## YMgAu2 (Fm-3m)
DFT (r2SCAN) results
energy of formation: -0.8 eV/atom

## Bi2O2ICl (P4mm)
r²SCAN+rVV10 results
shear modulus: 26 GPa
Young's modulus: 66 GPa

## hexagonal rubidium magnesium fluoride, F vacancy (V_F), site 6h at 0.52 0.04 0.25, in the growth that favours it most
r²SCAN with HSE06 band edges results
remark: further charges may be stable
formation energy with Fermi level at valence band top (charge +1): -5.96 eV
formation energy with Fermi level at valence band top (charge 0): 1.24 eV
formation energy with Fermi level at valence band top (charge -1): 10.05 eV

## VPd5 (No. 65)
DFT (PBEsol) results
remark: the magnetic order is undecided
largest atomic moment: 0.56 μB
magnetisation: 0.08 T
size of the spin polarisation at Fermi level: 32 %
lead of parallel spins over the best other order: 1 meV per magnetic atom

## cubic diamond (carbon), Pd interstitial defect (Pd_i)
DD-RSH-CAM results
transition level above valence band (+1/0): 0.80 eV
transition level below conduction band (+1/0): 4.78 eV
transition level above valence band (0/-1): 4.15 eV
transition level below conduction band (0/-1): 1.43 eV

## Co6Al (No. 148), at 6 GPa
DFT (r2SCAN) results
volume: 11 Å³/atom

## Cu2ZnSiS3Te (No. 38), Cm order with 42% unlike pairs
PET-OMat-S (machine-learned potential) results
energy of formation: -0.4 eV/atom

## Sr3Mn2MoO9 (No. 164)
r²SCAN+U results
quadrupole coupling size (Mo): 0.062 MHz
highest NQR line (Mo): 0.018 MHz

## Nd3NiGaSe7 (P63)
DFT (r2SCAN) results
shear modulus: 26.2 GPa
Young's modulus: 67.4 GPa
Poisson ratio: 0.29
density: 6.21 g/cm³
hydrostatic bulk modulus: 52.4 GPa
universal anisotropy index: 0.17

## TiMoRe (Cmcm)
DFT (r2SCAN) results
unscreened plasma energy of free electrons: 5.81 eV
least unscreened plasma energy over polarisations: 4.46 eV
lowest plasmon: 12.83 eV
sunlight absorbed by an opaque piece: 40 %
daylight through a 10 nm film: 15 %
width of hyperbolic range: 0.00 eV

## Ca2SnTe3 (No. 71), positive charge carriers (holes)
HSE06 with spin–orbit coupling results
Seebeck coefficient at 600 K (doping 1e+18 per cm³): 668 μV/K
Seebeck coefficient at 600 K (doping 1e+19 per cm³): 470 μV/K
Seebeck coefficient at 600 K (doping 1e+20 per cm³): 273 μV/K
Seebeck coefficient at 600 K (doping 1e+21 per cm³): 69 μV/K

## BrF4·2HF (No. 7)
r²SCAN+rVV10 results
mean Bader basin volume (H): 0.9 Å³
mean Bader basin volume (Br): 14.2 Å³
mean Bader basin volume (F): 15.7 Å³

## Na4Y3USe8 (No. 166)
r²SCAN+rVV10 results
energy above hull: 6 meV/atom
cohesive energy: 4.70 eV/atom
density: 4.99 g/cm³
formation energy with spin-orbit coupling: -1.871 eV/atom

## lanthanum manganite (LaMnO3) (No. 15)
r²SCAN+U results
nearest neighbours (Mn–O): 1.96 Å
nearest neighbours (La–O): 2.40 Å

## HgZn2 (Cmcm)
r²SCAN+rVV10, from the Fermi surface results
mean plasma frequency: 7.47 eV

## MnAu2 (Immm)
MACE-MPA-0 (machine-learned potential) results
energy of formation: -0.1 eV/atom